With PET-OMAD-S (machine-learned potential), we obtain for monoclinic PtPdSi₂ in #11 a unit cell volume (Z = 2) of 117.7 Å³.
With r²SCAN, we obtain for NbNi31 in I4/mmm a unit cell volume (64 atoms) of 686.7 Å³.
With GGA-PBE, we obtain for rhombohedral ScAgF₄ in #166 a volume of the conventional unit cell (hexagonal axes, Z = 3) of 245.9 Å³.
Calculations on tetragonal V₂WSi₂ in #127 with GGA-PBEsol yield a unit cell volume (10 atoms) of 132.2 Å³.
With r²SCAN, we obtain for Mg2Sn4Se5Te in P3m1 a cell volume V of 314.1 Å³ and a number of formula units Z of 1.
With GGA-PBEsol, we obtain for trigonal Lu₅YO₉ in #157 a volume of the unit cell of 189.4 Å³ and a number of atoms in the cell of 15.
With PET-OMat-S (machine-learned potential), we obtain for tetragonal V₄NbB₄ in #87 a cell volume V of 202.3 Å³ and a number of atoms in the cell of 18.
With HSE, we obtain for ScAg3P2O8 in C2/m a volume of the conventional unit cell of 357.0 Å³ and a number of atoms in the cell of 28.
With r2SCAN+rVV10, we obtain for orthorhombic La₂NiP in #63 a unit cell volume (Z = 4) of 416.6 Å³.
Calculations on cubic HfTiIr₆ in #225 with SevenNet-0 (machine-learned potential) yield a unit cell volume of 483.7 Å³, a number of atoms in the cell of 32 and a volume per atom of 15.12 Å³.
With MACE-MPA-0 (machine-learned potential), we obtain for monoclinic Ba₂Y₂O₅ in #12 a volume of the unit cell (Z = 2) of 323.2 Å³.
With SevenNet-l3i5 (machine-learned potential), we obtain for orthorhombic Ge₂ZrSiO₆ in #25 a unit cell volume (Z = 1) of 129.3 Å³.
Calculations on triclinic C₁₄H₄Br₆N₄ in #2 with HSE06+D3(BJ) yield a unit cell volume (28 atoms) of 422.3 Å³.
Calculations on Ce2CoRuSi2 in P-4m2 with MACE-MPA-0 (machine-learned potential) yield a conventional cell volume (Z = 1) of 114.8 Å³.
With PET-OMAD-S (machine-learned potential), we obtain for In3AlN2Sb2 in Pmm2 a cell volume V of 175.5 Å³, a number of formula units Z of 1 and a volume per atom of 21.93 Å³.
With vdW-DF-cx, we obtain for tetragonal ZrRuCu₂ in #123 a unit cell volume (Z = 1) of 57.01 Å³.